Simulation summary

Mg4La5Sr (P4/mmm, #123) by r²SCAN => cell volume per atom 35 A^3/atom
spinel Fe2CdO4 (Fd-3m, #227) by r2SCAN+U => average on-site force constant of Cd 166 N/m, average on-site force constant of Fe 219 N/m, average on-site force constant of O 185 N/m